DFT results

formula	symmetry	system	theory	remark	result
Ba$_{2}$GeO$_{2}$S$_{2}$	P2$_{1}$/m, monoclinic	CB electrons	r2SCAN + SOC	-	highest power factor over relaxation time (with a coefficient of at least 100 microvolt per K, 300 K) 3.9 ×10¹⁰ W/(m K² s); highest power factor over relaxation time (with a coefficient of at least 100 microvolt per K, 600 K) 12 ×10¹⁰ W/(m K² s); highest power factor over relaxation time (with a coefficient of at least 100 microvolt per K, 900 K) 29 ×10¹⁰ W/(m K² s)
amorphous SiO2 on InGaAs2	-	-	dielectric-dependent PBE0	a learned potential made the glass; this method failed its lab check	calculated insulator gap 9.830 eV
Ti$_{2}$Si$_{2}$O$_{7}$	C2/m, monoclinic	-	r2SCAN	-	shear modulus 75 GPa; Young's modulus 197 GPa
iron aluminum boride FeAl$_{2}$B$_{2}$	P4/mbm, tetragonal	-	r2SCAN	the magnetic order is undecided	largest atomic moment 0.73 μB; magnetisation 0.00 T; size of the spin polarisation at Fermi level 0.00 %; lead of parallel spins over the best other order -4 meV per magnetic atom